Task: estimate the DFT (PBEsol) result for ordered CsTa0.25Nb0.75N2 (P-4, tetragonal).
Answer: conventional cell volume (16 atoms) 331.2 Å³

Q: What does DFT (PBEsol) give for diniobium pentoxide (Pmmn, orthorhombic)?
A: The cell volume V (14 atoms) is 194.7 Å³.

Task: estimate the HSE06+D3 result for Pd4Te3I4 (P-1, triclinic).
Answer: unit cell volume 624.8 Å³ and number of atoms in the cell 22

Q: What does DFT (PBE) give for M-YTaO4 (C2/c)?
A: The volume of the unit cell (24 atoms) is 299.7 Å³ and the volume per atom is 12.49 Å³.

Q: What does r²SCAN+rVV10 give for ZrPtS3Se (Cm)?
A: The cell volume V (Z = 2) is 263.1 Å³ and the volume per atom is 21.92 Å³.

Q: What does r²SCANh give for spinel magnesium thioaluminate?
A: The unit cell volume is 1052 Å³ and the number of formula units Z is 8.

Task: estimate the r2SCAN meta-GGA result for CaThB8 (Cmmm).
Answer: unit cell volume 424.4 Å³ and number of atoms in the cell 40

Q: What does DFT (PBEsol) give for Fe5BGe2 (I4/mcm, tetragonal)?
A: The conventional cell volume (32 atoms) is 347.7 Å³ and the volume per atom is 10.87 Å³.

Task: estimate the DFT (PBEsol) result for Co2Fe2PdPtNi2 (P2/m, monoclinic).
Answer: unit-cell volume (Z = 1) 95.66 Å³

Task: estimate the DFT (PBEsol) result for SrAg5 (F-43m, cubic).
Answer: volume of the unit cell 481.3 Å³ and number of atoms in the cell 24

Q: What does rSCAN give for cubic perovskite strontium metasilicate?
A: The conventional cell volume is 49.18 Å³ and the number of atoms in the cell is 5.

Q: What does r2SCAN meta-GGA give for Gd4N2Se2S (C2/m, monoclinic)?
A: The volume of the unit cell (Z = 2) is 413.1 Å³ and the volume per atom is 22.95 Å³.

Q: What does r²SCAN+U give for CsMnVF6 (Imma)?
A: The unit cell volume (36 atoms) is 598.7 Å³ and the volume per atom is 16.63 Å³.

Task: estimate the DFT (PBE) result for In3AlSb4 (P3m1).
Answer: conventional cell volume 278.9 Å³, number of formula units Z 1 and volume per atom 34.86 Å³

Q: What does r2SCAN meta-GGA give for Th2Te3F2 (R3m, rhombohedral)?
A: The cell volume V (hexagonal axes) is 581.3 Å³ and the number of formula units Z is 3.

Task: estimate the DFT (PBEsol) result for Ta4CN (C2/m).
Answer: cell volume V (12 atoms) 160.8 Å³ and volume per atom 13.40 Å³